- a-La₂O₃-Al₂O₃-SiO₂ (33.3 mol% SiO₂ and 24.2 mol% Al₂O₃, balance La₂O₃): DFT-r2SCAN (remark: a learned potential made the glass) formation energy -3.411 eV/atom